{"compound": "LiSc(OCN)2(OH)2", "space_group": "Cm", "method": "HSE06", "net magnetic moment [μB per formula unit]": 0.00}
{"compound": "Sr3ZnFe2O6", "space_group": "P4/mmm", "method": "PBEsol", "remark": "another spin order may be lower", "magnetic moment per formula unit [μB]": 6.37}
{"compound": "FeCoMnNi", "space_group": "Pmmm", "method": "LDA (VWN)", "magnetic moment [μB/formula unit]": 0.00}
{"compound": "Cu7Fe", "space_group": "I4/mmm", "method": "PBEsol", "total magnetic moment per formula unit [μ_B]": 0.00}
{"compound": "Fe3Co4Si2", "space_group": "P-3m1", "method": "PBEsol", "remark": "another spin order may be lower", "total magnetic moment [μB/formula unit]": 11.98}
{"compound": "Ga6ON5", "space_group": "P3m1", "method": "PBEsol", "total magnetic moment [μB per formula unit]": 0.00}
{"compound": "GdN", "space_group": "Fm-3m", "method": "r2SCAN+D4", "total magnetic moment [μB per formula unit]": 7.0}
{"compound": "Rb2Pu2O5", "space_group": "P4/mmm", "method": "r2SCAN", "total spin moment [μB per formula unit]": 0.00}